DFT results

PBEsol run on NbWTe4, two-dimensional structure, +1% uniaxial strain in its plane, at right angles to a shortest lattice vector finished: vacuum work function = 5.0 eV
HSE06 run on cubic double perovskite Sr2AlTaO6, +2% uniaxial strain along [110] finished: calculated band-gap energy = 4.7 eV
r²SCAN+U run on Rb3MgMn2F9 in P-3m1, trigonal finished: Mg–F nearest-neighbor distance = 2.01 Å, Mn–F nearest-neighbor distance = 2.12 Å, Rb–F nearest-neighbor distance = 2.95 Å
HSE06 with spin–orbit coupling run on GaVO4 in I-4, tetragonal, p-type carriers (remark: The holes are so heavy that they may hop rather than move in bands, which the calculation assumes) finished: S (900 K, doping 1e+18 cm⁻³) = 904 μV K⁻¹, S (900 K, doping 1e+19 cm⁻³) = 706 μV K⁻¹, S (900 K, doping 1e+20 cm⁻³) = 507 μV K⁻¹, S (900 K, doping 1e+21 cm⁻³) = 307 μV K⁻¹
r2SCAN run on Ru2AlGe in Fm-3m, cubic finished: reflectance trough wavelength = 720 nm, R at the reflectance dip = 19 %
HSE06 with spin–orbit coupling run on cotunnite-type ThS2 finished: intrinsic thermopower at 900 K = -132 μV K⁻¹
r2SCAN run on Pt2TiIn in Pmmn, orthorhombic finished: second-order elastic constant C11 = 284 GPa, second-order elastic constant C12 = 106 GPa, second-order elastic constant C13 = 153 GPa, second-order elastic constant C22 = 349 GPa, second-order elastic constant C23 = 115 GPa, second-order elastic constant C33 = 290 GPa
r²SCAN+rVV10 run on KPrGeSe4 in P21 finished: effective mass of electrons = 1.20 m₀
r2SCAN run on La2Au3Ga2 in Cmcm, orthorhombic finished: Drude plasma frequency = 3.15 eV, root-mean-square Fermi velocity = 3.74 ×10⁵ m/s, λ × ρ0 = 20.2 ×10⁻¹⁶ Ω m², smallest intraband plasma frequency = 2.71 eV, maximum Drude plasma frequency = 3.76 eV, ρ0λ along the best axis = 14.5 ×10⁻¹⁶ Ω m²
PBEsol run on PdAu2 in C2/m, monoclinic finished: softest optical mode frequency at q = 0 (negative if unstable) = 82.93 1/cm
r²SCAN with spin–orbit coupling run on BaSr2AlO4F in I4/mcm, tetragonal, electrons in the conduction band finished: S (300 K, doping 1e+18 cm⁻³) = -572 μV K⁻¹, S (300 K, doping 1e+19 cm⁻³) = -375 μV K⁻¹, S (300 K, doping 1e+20 cm⁻³) = -188 μV K⁻¹, S (300 K, doping 1e+21 cm⁻³) = -61 μV K⁻¹
r2SCAN run on Ca2Mg3Zn3Ge3 in P-62m finished: atomic volume = 20 Å3/atom
r²SCAN with spin–orbit coupling run on Mg2MnRh9 in P4/mmm finished: spin-only magnetisation = 0.24 T
r2SCAN run on Mo6AlGe in Pm-3, cubic finished: SC gap = 0.22 meV, superconducting gap spread = 39 %, London penetration depth λL = 47 nm, superconducting coherence length = 350 nm, renormalized Sommerfeld coefficient γ0(1 + λep) = 15 mJ/(K² mol of formula units), Fermi-level density of states g(EF) summed over spin = 0.52 per eV per atom
mTASK run on In2AlGaSSe3 in Pm finished: effective mass of electrons = 0.32 m₀
r²SCAN+rVV10 run on C22H26F4I2N4O2 in P-1, triclinic finished: rate of change of the band gap with pressure = -185 meV/GPa, calculated change in band gap per unit volumetric strain = 2.43 eV, calculated volume deformation potential of the minimum direct band gap = 2.54 eV, bulk modulus = 13.1 GPa
r²SCAN+rVV10 run on fcc Al(111)/B2 ErMg(110), fit 3 finished: work of separation (WoS) = 2.25 J/m², shortest interatomic distance across the interface = 2.75 Å, work function of Al minus that of ErMg = 0.324 eV
r2SCAN run on Na2Pd(SeO4)2 in P-1, triclinic finished: calculated band-gap energy = 2.1 eV
r²SCAN with HSE06 band edges run on La3MgAlS7 in P63, hexagonal, substitutional Sc on the Mg site (ScMg), in the growth that favours it most finished: E_form at the VBM (q = +1) = -2.23 eV, E_form at the VBM (q = 0) = 0.44 eV, E_form at the VBM (q = -1) = 3.80 eV
MACE-MPA-0 (machine-learned potential) run on CoPt5Cu6 in P-62m finished: polycrystalline shear wave velocity = 2.113 km/s, θD from elastic constants = 295.9 K
PBEsol+D3(BJ)-ATM run on ZnRh2In in Fm-3m finished: average DOS within approximately ±0.2 eV of the Fermi level = 0.311 states/eV per atom
r2SCAN run on Ag4Zn3Al2 in P-1, triclinic finished: bulk modulus = 105 GPa
r²SCAN shifted to the HSE06 gap with spin–orbit coupling run on rhombohedral AgBiSe2 in R-3m, rhombohedral finished: ordinary index no at 589 nm (E ⊥ c) = 5.86, refractive index along the c axis at 589 nm = 6.26
r2SCAN run on K3LiSiO4 in P21/c, monoclinic finished: ⟨q_Bader⟩(K) = 0.84 e, ⟨q_Bader⟩(Li) = 0.88 e, ⟨q_Bader⟩(Si) = 3.27 e, ⟨q_Bader⟩(O) = -1.67 e
HSE06 run on pyrite-type PtP2 in Pa-3 finished: calculated band-gap energy = 1.8 eV
r²SCAN+rVV10 run on Zr2VTe4 in C2/m, monoclinic finished: modulus of rigidity (G) = 39.0 GPa, tensile modulus = 95.3 GPa, Poisson's ratio (μ) = 0.22, calculated density = 6.75 g cm⁻³, bulk modulus = 57.3 GPa, A^U = 0.69
r²SCAN+rVV10 run on I4/mmm Hf3Te2(001) on P-3m1 AgScSe2(10-12) (remark: this method failed a lab check: work of separation) finished: work of separation (WoS) = 0.34 J/m²
r2SCAN run on Ag2HgSiS4 in Pmn21 finished: a-axis length = 7.667 Å, b lattice parameter = 7.038 Å, lattice parameter c = 6.636 Å
r2SCAN run on TiNiP in P21/m, monoclinic finished: real part of the dielectric function at 633 nm = 7.8, absorptive part ε2 of the complex permittivity for 633 nm light = 23
r2SCAN run on Lu2Au2In in P4/mbm, tetragonal finished: closest Au–Au contact distance = 2.88 Å, Lu–Au nearest-neighbor distance = 2.88 Å, Au–In nearest-neighbor distance = 3.07 Å
r2SCAN run on amorphous Si0.4N0.4O0.2, substitutional Bi on the Si site (BiSi), mean over sites, Fermi level at the valence band's top, against rhombohedral Bi and Si (remark: the same calculation in HSE06 failed its lab check in oxides; a learned potential made the glass) finished: formation energy in charge state +1 = 5.92 eV, formation energy in charge state 0 = 6.45 eV, formation energy in charge state -1 = 6.98 eV, formation energy in charge state -2 = 10.35 eV
r²SCAN+rVV10 with HSE06 band edges run on zinc-blende GaSb in F-43m, Mn on Ga's site, in the growth that favours it most finished: E_form at the VBM (q = -2) = 2.74 eV